Simulation summary

formula, symmetry, system, functional, transition level ε(0/-) measured from the VBM [eV], transition level ε(0/-) measured down from the CBM [eV]
AlGaSb2, "P-4m2, No. 115", magnesium at the aluminum position, DFT-HSE06, 0.02, 1.08